Calculated properties

PET-OMat-S (machine-learned potential) predicts that RbInGeBr6 (P312) has a lowest zone-centre optic mode frequency (negative when imaginary) of 18.59 cm^-1.
r2SCAN meta-GGA gives MnAg7 (Fm-3m) a shear modulus of 29.9 GPa, a Young modulus of 81.7 GPa, a Poisson's ratio (μ) of 0.37, a volumetric mass density of 9.79 g/cm^3, a bulk modulus under hydrostatic loading of 101 GPa and a universal anisotropy index A^U of 1.5.
r2SCAN+rVV10 predicts that In6SnCl8 (R-3) has an E_hull of 76 meV/atom, a cohesive energy of the solid of 2.99 eV per atom, a volumetric mass density of 3.87 g/cm^3 and a ΔE_f with SOC of -0.991 eV per atom.
HSE06 hybrid DFT gives Ruddlesden–Popper Ba3Zr2O7 a calculated band gap E_g of 4.69 eV.